Simulation summary

| Crystal | Space group | Functional | Remark | net magnetization [Bohr magnetons per atom] |
|---|---|---|---|---|
| PrNiB2 | Amm2 | r2SCAN meta-GGA | not the ground state | 0.5 |
| Nb8Co2RhSb4 | I-42m | r2SCAN meta-GGA | - | 0.0 |
| RaCe2Mn2O7 | I4/mmm | r2SCAN+U | - | 0.8 |
| BaAuScTe3 | Cmcm | r2SCAN meta-GGA | - | 0.0 |
| CaMn(CO3)2 | R-3 | r2SCAN+U | - | 0.0 |
| SrCaLaFe3O9 | P3m1 | HSE06 hybrid DFT | - | 0.9 |
| Ti2VIr | Fm-3m | r2SCAN meta-GGA | - | 0.5 |
| La8GaSb5 | I-4 | r2SCAN+rVV10 | - | 0.0 |